crystal & symmetry & theory & result \\
\hline
monoclinic thallium copper uranium bromide Tl$_{2}$CuUBr$_{8}$ & No. 10 & HSE06 & highest U on-site moment magnitude within atom-centered spheres 1.22 μB \\
trigonal hafnium zirconium sulfide HfZr$_{2}$S$_{6}$ & No. 162 & SCAN+rVV10 & calculated energy band gap 1.25 eV \\